Computed values

crystal & symmetry & method & result \\
\hline
tetragonal potassium indium selenide KInSe$_{2}$ & I$\bar{4}$2d, no. 122 & PBE & unit cell volume 551.4 Å³; number of atoms in the cell 16 \\
tetragonal Gd-Al compound Gd$_{3}$Al$_{2}$ & P4$_{2}$/mnm, no. 136 & r²SCAN & unit cell volume 530.6 Å³; number of formula units Z 4 \\
monoclinic NiCrY$_{2}$Si$_{2}$C & Cm, no. 8 & r²SCAN & unit cell volume (14 atoms) 223.2 Å³ \\
monoclinic Zn$_{3}$Mg$_{2}$Se$_{3}$Te$_{2}$ & Cm, no. 8 & MACE-MPA-0+D3(BJ) (machine-learned potential) & unit cell volume 527.9 Å³; number of atoms in the cell 20 \\
rhombohedral cadmium zinc telluride Cd$_{4}$ZnTe$_{5}$ & R3m, no. 160 & PBEsol & unit cell volume (hexagonal axes, 30 atoms) 986.8 Å³ \\
trigonal Pd-Au-Cu-Sn compound Pd$_{2}$AuCuSn$_{4}$ & P$\bar{3}$1m, no. 162 & MACE-MPA-0 (machine-learned potential) & unit cell volume (24 atoms) 509.0 Å³ \\
monoclinic cesium mercury ruthenium bromide CsHgRuBr$_{6}$ & C2, no. 5 & r2SCAN+rVV10 & unit cell volume 660.2 Å³; number of atoms in the cell 18 \\
rhombohedral sodium yttrium indium chloride NaYIn$_{2}$Cl$_{6}$ & R3, no. 146 & PBEsol & unit cell volume (hexagonal axes) 865.9 Å³; number of atoms in the cell 30; volume per atom 28.86 Å³ \\
monoclinic MnO$_{4}$Se & C2/m, no. 12 & r2SCAN+rVV10 & unit cell volume 261.6 Å³; number of formula units Z 4 \\
orthorhombic Pb$_{4}$V$_{2}$O$_{21}$Se$_{6}$ & Fdd2, no. 43 & PBE & unit cell volume 4385 Å³; number of formula units Z 8 \\
rhombohedral lead magnesium tin telluride Pb$_{3}$MgSnTe$_{5}$ & R3m, no. 160 & rev-vdW-DF2 & unit cell volume (hexagonal axes) 1013 Å³; number of formula units Z 3 \\
CuZnO2 & Cmmm & r2SCAN+U & unit cell volume 154.4 Å³; number of atoms in the cell 16 \\